KAuCl2 in P63/mmc by r2SCAN -> cell volume V 300.3 Å³, number of formula units Z 2
orthorhombic Ta2Zn3O8 in Cmce, no. 64 by PET-OMAD-S (machine-learned potential) -> cell volume V 629.1 Å³, number of atoms in the cell 52